Computed values

orthorhombic BiIn₂Sr [Pmmn, orthorhombic]
functional: PBEsol
unit-cell volume (Z = 2): 244.7 Å³
volume per atom: 30.59 Å³

PdO2 [P42/mnm]
functional: r2SCAN
unit-cell volume: 64.20 Å³
number of formula units Z: 2

tetragonal AuSrSi₃ [I4mm, tetragonal]
functional: B3LYP
unit-cell volume (10 atoms): 204.2 Å³

monoclinic Y₄PSe₂Te [P2/m, monoclinic]
functional: PBEsol
unit-cell volume: 193.2 Å³
number of atoms in the cell: 8

orthorhombic Sn₃Si₆C [Imm2, orthorhombic]
functional: PBEsol
unit-cell volume: 429.9 Å³
number of atoms in the cell: 20

rhombohedral TiBaF₆ [R-3, rhombohedral]
functional: r2SCAN
unit-cell volume (hexagonal axes, 24 atoms): 390.5 Å³

orthorhombic Sn₆MnAgO₁₆ [Pmmm, orthorhombic]
functional: r2SCAN
unit-cell volume (Z = 1): 282.0 Å³

orthorhombic PbW₆Ge₂P₃ [Cmm2, orthorhombic]
functional: PBEsol
unit-cell volume (Z = 2): 371.5 Å³